Within PET-OMat-S (machine-learned potential), orthorhombic WMo$_3$VC$_5$ (space group Amm2, No. 38) is found to have a unit cell volume of 204.1 Å³ and a number of atoms in the cell of 20.
α-PbO2-type magnesium dihydride was studied in HSE06, where its unit-cell volume equals 118.7 Å³, its number of formula units Z equals 4 and its volume per atom equals 9.890 Å³.
L12 scandium trialuminide (space group Pm$\bar{3}$m, No. 221) was studied in PET-OMat-S (machine-learned potential), where its unit cell volume (4 atoms) equals 69.17 Å³.
Within HSEsol, hexagonal lanthanum(III) bromide is found to have a unit cell volume of 244.0 Å³ and a number of formula units Z of 2.
rhombohedral zirconium(IV) selenide (space group R$\bar{3}$m, No. 166) was studied in GFN1-xTB (tight binding) (remark: doubtful: it relaxed to a cell whose proportions differ from the given one's by over 8%), where its unit cell volume (hexagonal axes) equals 661.8 Å³ and its number of formula units Z equals 9.
ZrTeFI (space group P1) was studied in PET-MAD-S 1.6+D3(BJ) (machine-learned potential), where its cell volume V (Z = 4) equals 402.1 Å³ and its volume per atom equals 25.13 Å³.
Within LDA, Sn (space group P63/mmc) is found to have a volume of the conventional unit cell of 268.3 Å³, a number of atoms in the cell of 8 and a volume per atom of 33.54 Å³.
Within PET-MAD-S 1.6 (machine-learned potential), Ru2CuAl (space group Fm-3m) is found to have a volume of the conventional unit cell of 207.8 Å³, a number of atoms in the cell of 16 and a volume per atom of 12.99 Å³.
Within GFN1-xTB (tight binding), orthorhombic ordered Ge$_{0.25}$Si$_{0.75}$ (space group Pmma, No. 51) is found to have a cell volume V of 179.9 Å³ and a number of atoms in the cell of 8.
gallium(III) nitride was studied in r²SCAN0, where its volume of the unit cell (4 atoms) equals 44.68 Å³ and its volume per atom equals 11.17 Å³.
Within r²SCAN+rVV10, γ-molybdenum monocarbide (space group P$\bar{6}$m2, No. 187) is found to have a cell volume V (Z = 1) of 20.67 Å³.
Within LDA, trigonal Al$_6$AsSb$_5$ (space group P3m1, No. 156) is found to have a unit cell volume of 332.6 Å³ and a number of formula units Z of 1.